Calculations on indium replacing iron (In_Fe) in rhombohedral FeUBa₃Se₆ [No. 167] (1 in 4) with PBEsol (remark: not the ground state) yield a density of states N(E) averaged over approximately EF ± 0.4 eV of 0.794 states/eV per atom, a spin polarization near the Fermi level of 47.07 %, a M_tot per cell of 17.48 Bohr magnetons and a max. atomic spin moment ms of 2.955 Bohr magnetons.
With r2SCAN+U, we obtain for SrLaMnO4 [Cmcm] a second-order elastic constant C11 of 230 GPa, a second-order elastic constant C12 of 120 GPa, a second-order elastic constant C13 of 78.6 GPa, a second-order elastic constant C22 of 202 GPa, a second-order elastic constant C23 of 126 GPa and a second-order elastic constant C33 of 230 GPa.